DFT results

We ran PET-OMAD-S (machine-learned potential) on C2 Mo2 Ru1 Ti1 (space group Imm2) and found that its cell volume (12 atoms) is 143.2 Å³.